Calculated properties

[DFT (r2SCAN)] Hg2SrBaO4 (R-3m): net moment = 0.00 μB per formula unit
[DFT (r2SCAN)] ZnY24Ca16Ge23 (Amm2) (remark: the magnetic order is undecided): net moment = 3.74 μB per formula unit
[r2SCAN+U] TiCoLa2O6 (P2_1/c): net moment = 0.00 μB per formula unit
[DFT (PBE)] BeIr5Sc2B2 (P4/mbm): net moment = 0.00 μB per formula unit
[DFT (r2SCAN)] Co21MnMoB6 (F-43m): net moment = 30.13 μB per formula unit
[DFT (r2SCAN)] VFeLiF6 (P4_2nm): net moment = 0.00 μB per formula unit
[vdW-DF-cx] BiFeO3 (R-3c) (remark: other calculations of this phase find no net moment): net moment = 3.11 μB per formula unit
[DFT (r2SCAN)] CoSO4 (Cmcm): net moment = 0.00 μB per formula unit
[DFT (r2SCAN)] Pt2AgB (P63/mmc): net moment = 0.00 μB per formula unit
[r2SCAN+U+rVV10] NiMg3O4 (I4/mmm): net moment = 0.00 μB per formula unit
[r2SCAN+rVV10] Ag18Ba3K2 (P6/mmm): net moment = 0.00 μB per formula unit
[DFT (r2SCAN)] Ti3Pr2O9 (Imma) (remark: 4f moments left out): net moment = 0.00 μB per formula unit